Computed values

Formula  Space group  System  Functional  Calculated band gap [eV]  expt.
ZrO2 (zirconia)  P4_2/nmc, No. 137  (001) in-plane biaxial strain of +1%  HSE06@PBE  5.9  unstrained ZrO2 (tetragonal, P42/nmc): band gap 5.8 eV
La5Ge3  P6_3/mcm, No. 193  -  r2SCAN+rVV10  0.0  band gap 0 eV (metallic, no gap)
Na7LiGe2O8  P1  -  HSE06  4.7  -
RbPF6 (rubidium hexafluorophosphate)  R-3, No. 148  -  HSE06  10.2  -
TlSrHfF7  Cmcm, No. 63  -  r²SCAN  5.9  -
InN (indium nitride)  -  (0001) in-plane biaxial strain of -1.2%  WC  0.0  unstrained InN (wurtzite, P63mc): band gap 0.7 eV (298 K, approximate)
I (iodine)  Pnma, No. 62  -  r2SCAN+rVV10  1.1  I (Cmce): band gap 1.3 eV
Hg2I2ClF  Cm, No. 8  -  HSE06+D3  3.1  -